Crystal; Functional; Remark; Result
cubic HfO2(111) covered by La2O2S(0001); r2SCAN+rVV10; -; "work of separation (WoS) 1.65 J/m²; d_min (film–substrate) 2.07 Å; potential step due to the interface dipole -1.56 eV"
K2PdCl4(001) covered by TiRe(100); r2SCAN+rVV10; this method failed a lab check: work of separation; work of separation (WoS) 1.97 J/m²
SrBi2O4(100) covered by ZnTe(110), coincidence cell 2; r2SCAN+rVV10; -; "work of separation (WoS) 0.252 J/m²; d_min (film–substrate) 1.97 Å; potential step due to the interface dipole 1.23 eV"
Pt2Si3(0001) covered by CoSi(111); r2SCAN+rVV10; -; "work of separation (WoS) 3.31 J/m²; d_min (film–substrate) 2.13 Å; contact potential difference 0.79 eV"
P63/mmc CaIn2P2(10-10) on F-43m InP(110); r2SCAN+rVV10; -; "work of separation (WoS) 0.82 J/m²; d_min (film–substrate) 2.54 Å; potential step due to the interface dipole -1.03 eV"
I-4 Zr3Te(110) on Pcca BiGaO3(001); r2SCAN+rVV10; this method failed a lab check: work of separation; work of separation (WoS) 3.32 J/m²
Mo(110) on brookite-structured TiO2(110); r2SCAN+rVV10; this method failed a lab check: a work of adhesion's change between two substrates; "interfacial cleavage energy 2.57 J/m²; work of adhesion (capped at twice the metal surface energy) 2.57 J/m²; Young's contact angle 104 °"
Mg(0001) on VSi-terminated V3Si(001); r2SCAN+rVV10; -; "interfacial cleavage energy 2.38 J/m²; work of adhesion (capped at twice the metal surface energy) 1.33 J/m²; Young's contact angle 0 °; interfacial distance 2.27 Å"
I4/mmm In(101) on F-43m ZnTe(111)B, fit 2; r2SCAN+rVV10; this method failed a lab check: work of separation; work of separation (WoS) 0.741 J/m²
monoclinic HfO2(11-1) covered by TaSb2(001); r2SCAN+rVV10; this method failed a lab check: work of separation; work of separation (WoS) 1.53 J/m²
GaAs(110) covered by Hf(10-11); r2SCAN+rVV10; this method failed a lab check: work of separation; work of separation (WoS) 2.57 J/m²
CdSnP2(101) covered by TaB2(10-12); r2SCAN+rVV10; this method failed a lab check: work of separation; work of separation (WoS) 2.44 J/m²
Nd2O3(0001) covered by Ba2NF(01-12), coincidence cell 4; r2SCAN+rVV10; -; "work of separation (WoS) 0.383 J/m²; d_min (film–substrate) 3.02 Å; potential step due to the interface dipole 0.0477 eV"
FeSn(0001) covered by In(101); r2SCAN+rVV10; -; "work of separation (WoS) 2.12 J/m²; d_min (film–substrate) 2.74 Å; contact potential difference -0.813 eV"
SrTiO3(100) covered by VIr3(100); r2SCAN+rVV10; this method failed a lab check: work of separation; work of separation (WoS) 3.77 J/m²
CuAl(10-1) covered by Ta2Ni(110); r2SCAN+rVV10; -; "work of separation (WoS) 4.83 J/m²; d_min (film–substrate) 2.58 Å; contact potential difference -0.50 eV"